Computed values

* TiTaCoAl3 (Amm2): DFT-PBEsol unit cell volume 175.3 Å³, number of atoms in the cell 12
* Mg2CdZn5O8 (R3m): DFT-PBE unit cell volume (hexagonal axes, 48 atoms) 614.9 Å³
* TiMo4Cr3N8 (P3m1): MACE-MPA-0 (machine-learned potential) unit cell volume 150.8 Å³, number of atoms in the cell 16, volume per atom 9.428 Å³
* BaCoO2 (Cmcm): r2SCAN+rVV10 unit cell volume 255.5 Å³, number of atoms in the cell 16, volume per atom 15.97 Å³
* Ag2Cu2BiSb (P-4m2): DFT (LDA) unit cell volume 115.9 Å³, number of atoms in the cell 6
* Ca2PtPd (P4/mmm): DFT-PBEsol unit cell volume 81.53 Å³, number of formula units Z 1
* Zn6In2AlAs3Se6 (Imm2): DFT-r2SCAN unit cell volume 866.9 Å³, number of formula units Z 2, volume per atom 24.08 Å³
* cubic Rb3Bi: SevenNet-l3i5 (machine-learned potential) unit cell volume (16 atoms) 765.9 Å³, volume per atom 47.87 Å³
* Hf3In5 (Cmmm): DFT-r2SCAN unit cell volume 347.0 Å³, number of atoms in the cell 16
* ordered Ge0.75Sn0.25O2 (Pmmm): DFT-r2SCAN unit cell volume (12 atoms) 120.3 Å³
* W4Al3 (I4/mmm): MS0 unit cell volume (Z = 2) 213.5 Å³
* Sr2V2O7 (C2/m): DFT-PBEsol unit cell volume (22 atoms) 359.0 Å³
* Cd4GeS3Te2 (I4mm): DFT (LDA) unit cell volume 459.4 Å³, number of atoms in the cell 20
* Fe4Co6MnPdNi4 (Fmmm): MACE-MPA-0 (machine-learned potential) unit cell volume 745.9 Å³, number of atoms in the cell 64
* YZnPb (F-43m): PET-OMAD-S (machine-learned potential) unit cell volume 295.4 Å³, number of atoms in the cell 12, volume per atom 24.61 Å³
* PrAgSb2 (P4/nmm): r2SCAN+rVV10 unit cell volume 205.9 Å³, number of atoms in the cell 8
* La2CoVO6 (P-1): r2SCAN+U unit cell volume 241.4 Å³, number of atoms in the cell 20, volume per atom 12.07 Å³
* Mg2TaPt3 (P4/mmm): r2SCAN+SOC unit cell volume 94.07 Å³, number of atoms in the cell 6
* CaPtP (P-6m2): DFT-PBEsol unit cell volume (3 atoms) 58.56 Å³, volume per atom 19.52 Å³
* MoReS2Se2 (P3m1): r2SCAN+rVV10 unit cell volume 114.7 Å³, number of formula units Z 1, volume per atom 19.12 Å³
* InTiO3 (P21/c): r2SCAN+U unit cell volume 280.6 Å³, number of atoms in the cell 20, volume per atom 14.03 Å³
* ScGa7 (Fm-3m): DFT-r2SCAN unit cell volume 561.9 Å³, number of atoms in the cell 32, volume per atom 17.56 Å³
* Mg4CdZnS6 (P2/m): DFT-r2SCAN unit cell volume (Z = 1) 214.6 Å³
* Cs2CdMnCl6 (Fm-3m): r2SCAN+U+rVV10 unit cell volume 1093 Å³, number of formula units Z 4